Computed values

r2SCAN with HSE06 band edges gives the point defect S_P in P10Zn7 (Fdd2) (Wyckoff position 16b at (0.08, 0.25, 0.21), most favourable chemical potential limit for the defect) (remark: further charges may be stable) a formation energy with Fermi level in mid gap of 0.45 eV.
r2SCAN with HSE06 band edges gives N on O's site in wolframite InTaO4 (P2/c) (site 4g at 0.29 0.4 0.06, in the growth that favours it most) a formation energy with Fermi level in mid gap of 2.22 eV.
r2SCAN+rVV10 with HSE06 band edges predicts that the point defect F_Te in CdTe3Zn2 (Cc) (Wyckoff 4a (0.13, 0.26, 0.87), at the chemical potential limit that most favors the defect) has a formation energy with Fermi level in mid gap of 1.80 eV.
r2SCAN with HSE06 band edges predicts that the point defect C_Sb in GaIr2Nb2Sb (I-42d) (Δμ at the growth limit of lowest defect ΔHf) has a formation energy with Fermi level in mid gap of 5.27 eV.
r2SCAN with HSE06 band edges gives the point defect Pm_Zn in zincite (zinc(II) oxide) (Δμ at the growth limit of lowest defect ΔHf) (remark: further charges may be stable) a formation energy with Fermi level in mid gap of -0.14 eV.
r2SCAN+rVV10 with HSE06 band edges predicts that the point defect O_Bi in BiI5Sr4 (C2/m) (Δμ at the growth limit of lowest defect ΔHf) has a formation energy with Fermi level in mid gap of 1.41 eV.
r2SCAN with HSE06 band edges gives the point defect Si_As in iron diarsenide (Pnnm) (Δμ at the growth limit of lowest defect ΔHf) (remark: further charges may be stable) a formation energy with Fermi level in mid gap of 0.91 eV.
r2SCAN with HSE06 band edges gives the point defect F_O in indium antimonate (P2_1/c) (4e (0.17, 0.17, 0.37), under optimal growth conditions for forming this defect) a formation energy with Fermi level in mid gap of -0.93 eV.